DFT results

Task: estimate the PBE result for rhombohedral ScCeS$_{2}$ (R$\bar{3}$m).
Answer: volume of the conventional unit cell (hexagonal axes) 244.7 Å³ and number of atoms in the cell 12

Q: What does LDA give for trigonal Sb$_{2}$B$_{2}$P$_{3}$As (P3m1)?
A: The volume of the conventional unit cell is 138.0 Å³ and the number of formula units Z is 1.

Task: estimate the PBEsol result for cubic Ni$_{3}$P (Pm$\bar{3}$m).
Answer: volume of the conventional unit cell (4 atoms) 41.07 Å³ and volume per atom 10.27 Å³

Q: What does GFN1-xTB (tight binding) give for GaAl6P6As (R3m)?
A: The volume of the conventional unit cell (hexagonal axes) is 906.4 Å³, the number of formula units Z is 3 and the volume per atom is 21.58 Å³.

Task: estimate the optB86b-vdW result for hexagonal BiK$_{3}$ (P6$_{3}$/mmc).
Answer: volume of the conventional unit cell 352.2 Å³ and number of atoms in the cell 8

Q: What does r²SCAN give for monoclinic VCsS$_{2}$O$_{8}$ (C2/m)?
A: The volume of the conventional unit cell (Z = 2) is 370.5 Å³.

Q: What does BEEF-vdW give for lorándite TlAsS$_{2}$?
A: The volume of the conventional unit cell (Z = 8) is 980.5 Å³.

Task: estimate the MS-PBEl result for hexagonal In$_{3}$PtIr$_{2}$Mg$_{3}$ (P$\bar{6}$2m).
Answer: volume of the conventional unit cell 158.6 Å³ and number of formula units Z 1